We ran r2SCAN+rVV10 on Nb₇Te₁₂ (C2/m) and found that its energy above the convex hull is 15 meV per atom, its cohesive energy per atom is 4.61 eV/atom, its DOS at EF is 0.53 per eV per atom, its band value of the electronic specific heat coefficient is 23.6 mJ/(mol K²), its crystal density is 7.24 g/cm3 and its formation energy per atom including spin-orbit coupling is -0.531 eV/atom.
When FrCoS₂ (Immm) is calculated with r2SCAN+rVV10, the energy above the convex hull is 3 meV per atom, the DOS at EF is 0.27 per eV per atom, the band value of the electronic specific heat coefficient is 2.52 mJ/(mol K²), the crystal density is 5.02 g/cm3 and the formation energy per atom including spin-orbit coupling is -0.835 eV/atom.
We ran r2SCAN+rVV10 on Sr₃Pd₄Bi₂ (C2/m) and found that its energy above the convex hull is 60 meV per atom, its cohesive energy per atom is 3.90 eV/atom, its DOS at EF is 0.20 per eV per atom, its band value of the electronic specific heat coefficient is 4.23 mJ/(mol K²), its crystal density is 7.99 g/cm3 and its formation energy per atom including spin-orbit coupling is -0.684 eV/atom.
We ran r2SCAN on Y₄PdGa (C2/c) and found that its energy above the convex hull is 95 meV per atom, its cohesive energy per atom is 4.40 eV/atom, its DOS at EF is 0.93 per eV per atom, its band value of the electronic specific heat coefficient is 13.20 mJ/(mol K²) and its crystal density is 5.45 g/cm3.